Computed values

At the r²SCAN level, Li2Cr3BiO8 (space group R-3m) shows a total spin moment per formula unit of 0.00 μB.
At the r²SCAN+rVV10 level, tetragonal AlAsO4 (space group I-4) shows a total spin moment per formula unit of 0.00 μB.
According to r²SCAN, Li7NbO6 (space group R3) has a total spin moment per formula unit of 0.00 μB.
According to GGA-PBEsol, MnGeSb2TeSe4 (space group Cm) (remark: another spin order may be lower) has a total spin moment per formula unit of 4.94 μB.
According to r²SCAN, monoclinic Li3PaPu2S6 (space group C2/m) has a total spin moment per formula unit of 12.0 μB.
According to r²SCAN, orthorhombic ScZrP (space group Pnma) (remark: the magnetic order is undecided) has a total spin moment per formula unit of 0.14 μB.
At the r²SCAN+rVV10 level, monoclinic FeH(OH)F2·H2O (space group Cm) shows a total spin moment per formula unit of 0.00 μB.
According to GGA-PBE, cubic MnTe2 (space group Pa-3) has a total spin moment per formula unit of 0.00 μB.
According to r²SCAN, orthorhombic WMoIr2Co4 (space group Amm2) (remark: another spin order may be lower) has a total spin moment per formula unit of 3.70 μB.
According to r²SCAN, tetragonal Ga4SnSb2Te (space group I-4) has a total spin moment per formula unit of 0.00 μB.
According to r²SCAN, ScNi (space group Pm-3m) has a total spin moment per formula unit of 0.00 μB.
At the LDA level, tetragonal Sc3CoZn2 (space group P4/mmm) shows a total spin moment per formula unit of 0.00 μB.
At the r²SCAN level, monoclinic Ag2ZnSiO4 (space group Pc) shows a total spin moment per formula unit of 0.00 μB.
At the PBE+U level, monoclinic Mg2MnAs2O8 (space group P21/c) shows a total spin moment per formula unit of 0.00 μB.
At the revTPSS level, tetragonal VNbN2 (space group P4/mmm) (remark: another spin order may be lower) shows a total spin moment per formula unit of 1.18 μB.
At the GGA-PBEsol level, Sn2SbAs (space group R-3m) shows a total spin moment per formula unit of 0.00 μB.
According to r²SCAN+rVV10, K4As3 (space group Cmcm) has a total spin moment per formula unit of 0.00 μB.
According to GGA-PBE, cubic Gd2PdZn (space group Fm-3m) has a total spin moment per formula unit of 0.00 μB.
At the r²SCAN+rVV10 level, monoclinic OsC2O2I2 (space group Cc) shows a total spin moment per formula unit of 0.00 μB.
At the r²SCAN level, hexagonal YAgCdF6 (space group P-6) shows a total spin moment per formula unit of 0.00 μB.
According to GGA-PBE, hexagonal CoCu (space group P63/mmc) (remark: another spin order may be lower) has a total spin moment per formula unit of 1.55 μB.
According to r²SCAN+rVV10, tetragonal V4Ga2N (space group I41/amd) has a total spin moment per formula unit of 2.36 μB.
According to GGA-PBEsol, rhombohedral LiFeHfSnO6 (space group R3) (remark: not the ground state) has a total spin moment per formula unit of 5.0 μB.
According to GGA-PBEsol, VCoAs (space group Pnma) (remark: other calculations of this phase find no net moment) has a total spin moment per formula unit of 0.77 μB.
According to r²SCAN+rVV10, orthorhombic Rb2PdAu2 (space group Cmce) has a total spin moment per formula unit of 0.00 μB.
At the r²SCAN+U+rVV10 level, monoclinic Co2TiCl7 (space group P2/c) (remark: the magnetic order is undecided) shows a total spin moment per formula unit of 3.0 μB.
At the PBE+U level, monoclinic VS2O6 (space group P21/c) (remark: another spin order may be lower) shows a total spin moment per formula unit of 1.00 μB.
According to GGA-PBEsol, tetragonal SmPd2Al2 (space group I4/mmm) (remark: another spin order may be lower) has a total spin moment per formula unit of 6.01 μB.
At the HSEsol level, LaSc3C3 (space group R3c) shows a total spin moment per formula unit of 0.00 μB.
At the rVV10 level, triclinic Hg2O (space group P-1) shows a total spin moment per formula unit of 0.00 μB.
According to r²SCAN, tetragonal Fr3Ag2F6 (space group I4/mmm) has a total spin moment per formula unit of 0.00 μB.
According to GGA-PBEsol, orthorhombic BaSr2Sc6Zr6Sb6S3 (space group Immm) has a total spin moment per formula unit of 0.00 μB.